First-principles data

Within PBEsol+DMFT, SnTi4Te8 (space group F-43m) is found to have a maximum dynamically screened moment of a d shell in the paramagnetic state of 0.441 Bohr magnetons, a highest instantaneous on-site magnetic moment of the d electrons of 1.653 Bohr magnetons and a mass enhancement m*/m of 1.464.

Within DFT (r2SCAN), LiMnIO6 (space group P312) is found to have an electric field gradient Vzz at Li of -0.016 ×10²¹ V/m², a quadrupole asymmetry parameter for lithium of 0.02, a magnitude of the Li quadrupole coupling constant of 0.015 MHz, a highest-frequency Li NQR line of 0.008 MHz, an electric field gradient Vzz at Mn of 0.99 ×10²¹ V/m² and a quadrupole asymmetry parameter for manganese of 0.02.

Within r2SCAN+rVV10 shifted to the HSE06 gap, ZnRa2Sb2 (space group Ibam) is found to have a refractive index in the long-wavelength limit of 3.19, an optical dielectric constant of 10.2, a refractive index at 589 nm of 3.99, a birefringence Δn at long wavelengths of 0.213, a birefringence at a wavelength of 589 nm of 0.408 and a photon energy hν at the 1 per micron onset of direct absorption of 1.26 eV.

RhSr2O3 (space group Immm) was studied in DFT (r2SCAN), where its net magnetic moment μ equals 0.00 μ_B/atom.

Au3Y3Sb4 (space group I-43d) was studied in DFT (r2SCAN) (remark: signs depend on the cell's orientation), where its lattice-mediated part of the Pockels coefficient r41 equals -0.55 pm/V.

Within DFT (r2SCAN), SnPd3Sc4 (space group R-3m) is found to have an electronic DOS at the Fermi energy of 0.65 per eV per atom.

Within r2SCAN+rVV10, Bi4Zn2Sr3 (space group C2/m) is found to have a closest Zn–Bi contact distance of 2.84 Å and a closest Sr–Bi contact distance of 3.26 Å.

Mg6SnBi2 (space group Immm) was studied in r2SCAN+rVV10, where its number of 5s electrons per tin atom in filled states equals 1.7, its centre of gravity of the occupied Sn 5s states with respect to the Fermi energy equals -8.44 eV, its number of 5p electrons per tin atom in filled states equals 4.5, its centre of gravity of the occupied Sn 5p states with respect to the Fermi energy equals -3.08 eV, its number of 6s electrons per bismuth atom in filled states equals 1.9 and its centre of gravity of the occupied Bi 6s states with respect to the Fermi energy equals -12.05 eV.

Within r2SCAN+rVV10, ZnAgBr3 (space group C2/m) is found to have a m*_DOS,h of 4.6 m_0, a VB effective density of states at room temperature of 2.5e+20 cm^-3 and an energy separation between the two highest valence bands of 0.00 eV.

Within DFT (r2SCAN), Pd2Ni3Fe3 (space group Pmmm) is found to have a saturation magnetization of 1.45 T and a degree of spin polarisation at the Fermi energy of -45 %.

Within DFT (r2SCAN), Ru6ZrSc5 (space group Immm) is found to have a number of 3d electrons per scandium atom in filled states of 1.8, a centre of gravity of the occupied Sc 3d states with respect to the Fermi energy of -1.82 eV, a number of 4d electrons per zirconium atom in filled states of 3.0, a centre of gravity of the occupied Zr 4d states with respect to the Fermi energy of -2.33 eV, a number of 4d electrons per ruthenium atom in filled states of 7.5 and a centre of gravity of the occupied Ru 4d states with respect to the Fermi energy of -1.74 eV.

NiFe3Nb2 (space group P6_3/mmc) was studied in DFT (r2SCAN), where its absorption cross section per unit volume of a small sphere in water from 400 to 700 nm equals 11 μm²/μm³ and its absorption cross section per unit volume of a small sphere in water from 700 to 1350 nm equals 3.2 μm²/μm³.

Within DFT (r2SCAN), BaCa2Y6O12 (space group P-6) is found to have a Ba RMS displacement per axis at 0 K of 0.039 Å, a Ca RMS displacement per axis at 0 K of 0.050 Å, an Y RMS displacement per axis at 0 K of 0.035 Å and an O RMS displacement per axis at 0 K of 0.058 Å.

The (110) surface of Co3Al2B2 (space group Cmmm) (ending in half a plane of Co over Co and B) was studied in DFT (r2SCAN), where its surface energy per unit area equals 2.63 J m-2.

Al3MoHf2 (space group P6_3/mmc) was studied in DFT (r2SCAN), where its formation energy per atom equals -0.43 eV/atom.

Within DFT (r2SCAN), RuCaO3 (space group P6_322) is found to have a log-log slope of magnetic moment versus volume of 0.08 and a hydrostatic bulk modulus of 112 GPa.

SnMgF4 (space group P-1) was studied in DFT (r2SCAN), where its electron m* at 14° relative to [110] equals 0.59 m_0, its electron m* at 19° relative to [1−10] equals 1.7 m_0 and its electron effective mass along a direction 3° from the reciprocal axis c* equals 8.9 m_0.

cubic CoSi2(110)/polar orthorhombic ZrO2(110) was studied in r2SCAN+rVV10 (remark: this method failed a lab check: work of separation), where its work of separation equals 1.81 J m-2.

Within r2SCAN+U, Ni3SnP4O16 (space group Pm) is found to have a Pugh ratio (K/G) of 1.17, a longitudinal sound velocity vL of 5.68 km s⁻¹, a transverse speed of sound of 3.59 km s⁻¹, an average sound speed v_avg of 3.95 km s⁻¹, a Debye temperature (ΘD) of 527 K and an amorphous limit of the lattice thermal conductivity of 1.4 W/m·K.

Sc2SbS (space group R-3m) was studied in DFT (r2SCAN), where its formation energy per atom equals -1.56 eV/atom.

Y5Si2Bi (space group I4/mcm) was studied in DFT (r2SCAN), where its bandgap calculated with spin–orbit coupling (SOC) equals 0.00 eV.

Within DFT (r2SCAN), BiMg3 (space group Pm-3m) is found to have an interband part of Im ε(ω) at a photon energy of 0.5 eV of 42, an interband part of Im ε(ω) at a photon energy of 0.75 eV of 65, an interband part of Im ε(ω) at a photon energy of 1 eV of 27, an interband part of Im ε(ω) at a photon energy of 1.25 eV of 23, an interband part of Im ε(ω) at a photon energy of 1.5 eV of 22 and an interband part of Im ε(ω) at a photon energy of 2 eV of 21.

RhTiHf (space group I4mm) was studied in DFT (r2SCAN), where its unscreened free-carrier plasma energy ħω_p equals 3.96 eV, its lowest bare plasma energy over all polarisations equals 3.41 eV, its lowest bulk plasmon energy equals 9.68 eV, its percentage of solar radiation absorbed by an opaque slab equals 41 %, its visible light transmittance of a 10 nm film equals 15 % and its spectral width of the indefinite-permittivity range equals 0.00 eV.

Zn2Rh2Sr (space group I4/mmm) was studied in DFT (r2SCAN), where its volume equals 18.9 Å³/atom.

Within HSEsol, K2CaI4 (space group C2/m) (using the CaTl2I4 cell parameters) (remark: doubtful) is found to have a hole conductivity effective mass (directional harmonic mean) of 1.135 m_0.

Au4Pd3Sc2 (space group C2/m) was studied in PET-MAD-S 1.6 (machine-learned potential) (remark: without LO-TO splitting), where its highest-frequency Γ mode without LO–TO splitting equals 213 cm⁻¹.

The (100) surface of GdOCl (space group P4/nmm) (slab thickness = 3.9 Å) was studied in DFT-PBEsol, where its VBM depth below vacuum equals 6.87 eV.

Within DFT (r2SCAN), Bi2Gd3O8 (space group Cm) is found to have a ρ_calc of 8.34 g/cm³.

Within r2SCAN with HSE06 band edges, Be incorporated on the B sublattice (Be_B) in Tm3B5O12 (space group Pmna) (site multiplicity 8, Wyckoff letter i, coordinates 0.2, 0.47, 0.15) (remark: further charges may be stable) is found to have a N_unpaired (q = 0) of 1 and a N_unpaired (q = -1) of 0.00.

AlGa6P6As (space group R3m) (at a pressure of 2 GPa) was studied in hybrid DFT (HSE06), where its volume equals 20.2 Å³/atom.

Bi2AgY (space group P4/nmm) was studied in r2SCAN+rVV10, where its Y 4d PDOS at EF (states/eV/Y atom) equals 0.32, its Ag 4d PDOS at EF (states/eV/Ag atom) equals 0.054, its Bi 6s PDOS at EF (states/eV/Bi atom) equals 0.026 and its Bi 6p PDOS at EF (states/eV/Bi atom) equals 0.46.

a Zr/a-HfO2 gate stack was studied in r2SCAN with HSE06 band edges (remark: a learned potential made the glass; doubtful), where its p-SBH equals 4.371 eV.